| Formula | Method | Remark | Conduction band discontinuity (Ca0.8Si0.2O1.2 minus GaN) [eV] |
|---|---|---|---|
| GaN/amorphous Ca0.8Si0.2O1.2 interface | r2SCAN with hybrid band edges | a learned potential made the glass; this method failed a lab check: barrier for electrons | 1.826 |